Computed values

| Crystal | Symmetry | System | Method | Remark | S at carrier concentration 1e+18 cm⁻³ and T = 600 K [μV/K] | S at carrier concentration 1e+19 cm⁻³ and T = 600 K [μV/K] | S at carrier concentration 1e+20 cm⁻³ and T = 600 K [μV/K] | S at carrier concentration 1e+21 cm⁻³ and T = 600 K [μV/K] |
|---|---|---|---|---|---|---|---|---|
| sodalite-type Al₆Ca₄O₁₃ | - | mobile holes (h⁺) | r²SCAN+SOC | The holes are so heavy that they may hop rather than move in bands, which the calculation assumes | 918 | 720 | 522 | 327 |
| pyrite-type Bi₂Pt | - | conduction electrons | HSE06+SOC | - | 13 | 13 | 10 | -25 |
| GaRh₂Nb₂Sb | I4̄2d | conduction electrons | HSE06+SOC | - | -537 | -342 | -163 | -43 |
| rocksalt CaSe | Fm3̄m | mobile holes (h⁺) | HSE06+SOC | - | 572 | 374 | 187 | 65 |
| AuPS₄ | P1̄ | conduction electrons | r²SCAN+SOC | The undoped crystal's own electrons and holes change the coefficient by 10 μV/K or more up to 10¹⁸ per cm³ at 900 K, and the second set's often at heavier doping and lower temperature too. Those values hang on the gap, and on giving electrons and holes the same relaxation time. r2SCAN usually makes a gap too narrow. HSE06 gives these bands a gap of 1.90 eV | -645 | -448 | -257 | -103 |
| thortveitite-type Sc2Ge2O7 | C2/m | electrons | HSE06+SOC | - | -565 | -370 | -203 | -106 |
| SnBa₂S₄ | P2₁/c | conduction electrons | r²SCAN+SOC | - | -510 | -315 | -144 | -52 |
| Cd(C₄H₃N₂Cl)₂(SCN)₂ | P1̄ | mobile holes (h⁺) | r²SCAN+SOC | The holes are so heavy that they may hop rather than move in bands, which the calculation assumes | 759 | 561 | 362 | 156 |